First-principles data

Cu2HgS2SeSiTe (Cm) by HSE06 → calculated band-gap energy 1.2 eV
C40F37In23 (P1) by HSE06 → calculated band-gap energy 0.0 eV
CdLi2S4Sn (I-42m), (001) in-plane biaxial strain of +3%, no out-of-plane cell relaxation by HSE06 → calculated band-gap energy 2.8 eV [experiment: unstrained CdLi2S4Sn (Pmn21): optical gap = 3.26 eV (diffuse-reflectance spectroscopy)]
FeMgRh2 (P4/mmm) by r2SCAN → calculated band-gap energy 0.0 eV
LuAuO2 (R-3m) by DSH → calculated band-gap energy 4.2 eV
Cr2O6SnZn (R3) by HSE06 → calculated band-gap energy 4.0 eV
Sr3CaCu4O8 (Pmmm) by r2SCAN → calculated band-gap energy 0.1 eV
Al4RhRu3 (Cmmm) by HSE06 → calculated band-gap energy 0.0 eV
N4SiSrW (P6_3) by DD-r2SCANH with spin-orbit coupling → calculated band-gap energy 4.5 eV
V2FeCo3 (C2) by r2SCAN (remark: doubtful) → calculated band-gap energy 0.0 eV
BaIrO6Si (P312), shear strain of +4.5% between the [0001] and [11-20] directions by HSE06 (remark: doubtful) → calculated band-gap energy 0.9 eV
S3Ta (Cmcm) by HSE06+D3(BJ) → calculated band-gap energy 0.0 eV [experiment: S3Ta (orthorhombic, C2221): band gap = 0.14 eV (Peierls (CDW) gap, low-temperature state below 215 K, resistivity vs temperature)]
Li2NiO6Te (Pnn2) by HSE06 → calculated band-gap energy 2.7 eV
ordered Ba0.8Ca0.2Se (R-3m), shear strain of +3.38% between the [0001] and [1-100] directions by HSE06 → calculated band-gap energy 2.6 eV
ordered Ga0.2Al0.8N (I4/m), uniaxial strain ∥ [001]: +0.5% by AK13 → calculated band-gap energy 4.3 eV
C4H14Cl4N2Pd (P2_1/c) by r2SCAN+rVV10 → calculated band-gap energy 1.6 eV
D019 Fe3Sn (P6_3/mmc), shear strain of +3.6% between the [11-20] and [0001] directions by PBEsol → calculated band-gap energy 0.0 eV
BaCa2Al (Cmcm), on the lattice of BaCa2Sn by r2SCAN-L → calculated band-gap energy 0.0 eV
BaSi2Y (Cmcm) by r2SCAN → calculated band-gap energy 0.0 eV
bonattite (CuSO4·3H2O) by r2SCAN+U+rVV10 → calculated band-gap energy 2.6 eV
CdN16Nb15 (Fmm2) by r2SCAN → calculated band-gap energy 0.0 eV
FeLa3O7 (Cmcm) by r2SCAN+U → calculated band-gap energy 0.0 eV
C48H26S2 (C2) by HSE06 → calculated band-gap energy 2.7 eV
TlIn2UI6 (R3) by HSE06 → calculated band-gap energy 2.7 eV